First-principles data

Within PET-OMat-S (machine-learned potential), HfCoPtSi2 [Cmme] is found to have a conventional cell volume (Z = 4) of 292.5 Å³ and a volume per atom of 14.63 Å³.
Within DFT (LDA), KS$_{8}$ [#119] is found to have a unit cell volume of 460.1 Å³ and a number of formula units Z of 2.
Within r2SCAN+U, Ni$_{2}$Mn$_{2}$FeF$_{10}$ [#136] is found to have a volume of the conventional unit cell (30 atoms) of 365.1 Å³.
Within TM, HfGa$_{2}$ [#63] is found to have a unit cell volume of 208.6 Å³, a number of atoms in the cell of 12 and a volume per atom of 17.38 Å³.